Mg3B5C in Amm2 by PET-OMAD-S (machine-learned potential) -> volume of the unit cell 163.4 Å³, number of formula units Z 2
Sr4ZnO5 in I4 by MACE-MPA-0 (machine-learned potential) -> volume of the unit cell 326.1 Å³, number of atoms in the cell 20
Cu3Ni in Pmm2 by AM05 -> volume of the unit cell (4 atoms) 43.81 Å³
Mn2CuAl in C2/m by r2SCAN -> volume of the unit cell 108.6 Å³, number of atoms in the cell 8, volume per atom 13.57 Å³
PbZrBa2O6 in P4/mmm by PBEsol -> volume of the unit cell 151.9 Å³, number of atoms in the cell 10, volume per atom 15.19 Å³
Hf2TaSi2 in P4/mbm by PET-OMat-S (machine-learned potential) -> volume of the unit cell (Z = 2) 172.9 Å³
Cd2PCl in P3m1 by PBEsol -> volume of the unit cell 108.8 Å³, number of atoms in the cell 4
Rh6In5Al in Cmmm by r2SCAN -> volume of the unit cell 382.8 Å³, number of formula units Z 2
SnSi3C4 in Amm2 by PET-OMat-S (machine-learned potential) -> volume of the unit cell 190.1 Å³, number of formula units Z 2
CdAgI3 in R-3 by HSE06 -> volume of the unit cell (hexagonal axes, 30 atoms) 1154 Å³
Ag3Sb in Pmmn by HSE12 -> volume of the unit cell 157.1 Å³, number of formula units Z 2
GaRhLi2 in F-43m by HSE12s -> volume of the unit cell 208.8 Å³, number of atoms in the cell 16
SnCoZrLi in F-43m by PBE -> volume of the unit cell 250.2 Å³, number of atoms in the cell 16, volume per atom 15.64 Å³
ZnMgI4 in P2/m by PBEsol+D3 -> volume of the unit cell 189.2 Å³, number of formula units Z 1
TiNbO4 in I-4m2 by MACE-MPA-0 (machine-learned potential) -> volume of the unit cell 150.1 Å³, number of atoms in the cell 12
S in P3221 by r2SCAN+D3(BJ) -> volume of the unit cell 215.9 Å³, number of atoms in the cell 9, volume per atom 23.99 Å³
alpha-Sn in Fd-3m by GFN1-xTB (tight binding) -> volume of the unit cell 275.5 Å³, number of atoms in the cell 8
Ga3P2As in Cc by MACE-MPA-0 (machine-learned potential) -> volume of the unit cell (24 atoms) 521.8 Å³, volume per atom 21.74 Å³
KTl3(SeO3)2 in P-3m1 by r2SCAN -> volume of the unit cell (12 atoms) 242.8 Å³, volume per atom 20.23 Å³
Co3PdNi2 in P2/m by r2SCAN+rVV10 -> volume of the unit cell 68.42 Å³, number of atoms in the cell 6, volume per atom 11.40 Å³
AlScY2O6 in P-6m2 by PBEsol -> volume of the unit cell 125.2 Å³, number of formula units Z 1
Ga5AlP6 in Cm by PBE -> volume of the unit cell (Z = 2) 500.1 Å³, volume per atom 20.84 Å³
SnCs2Br2Cl2I2 in Fmmm by HSE06 -> volume of the unit cell (36 atoms) 1445 Å³
zinc-blende ZnS in F-43m by PET-OMat-S (machine-learned potential) -> volume of the unit cell (8 atoms) 161.6 Å³, volume per atom 20.21 Å³
Ca2PCl in Fd-3m by HSE06 -> volume of the unit cell (64 atoms) 1649 Å³
PtPdAgGa in P4mm by r2SCAN -> volume of the unit cell 61.15 Å³, number of atoms in the cell 4, volume per atom 15.29 Å³
AlFe2B2 MAB phase by PBEsol -> volume of the unit cell 88.80 Å³, number of formula units Z 2
Mg5Ag in I4/mcm by PET-OMat-S (machine-learned potential) -> volume of the unit cell (24 atoms) 547.5 Å³, volume per atom 22.81 Å³
GaInSc2 in P4/mmm by r2SCAN -> volume of the unit cell 81.68 Å³, number of formula units Z 1
AlGa3Sr2 in Cm by HSE06 -> volume of the unit cell 287.2 Å³, number of atoms in the cell 12, volume per atom 23.93 Å³
V7Mn in I4/mmm by optB88-vdW -> volume of the unit cell 205.0 Å³, number of formula units Z 2, volume per atom 12.81 Å³
Ru3MoSi2 in P4/mmm by TPSS -> volume of the unit cell 78.84 Å³, number of formula units Z 1, volume per atom 13.14 Å³